Crystal; Symmetry; Method; Result
zinc blende aluminum arsenide; -; PBE; "cell volume 188.3 Å³; number of formula units Z 4"
NaRbGeF6; P312; HSE06; unit-cell volume (9 atoms) 159.5 Å³
AlIn5P6; P3m1; PBE; "conventional cell volume 305.2 Å³; number of atoms in the cell 12"
Ge3Si5; Pm; r2SCAN; "unit cell volume 168.6 Å³; number of formula units Z 1"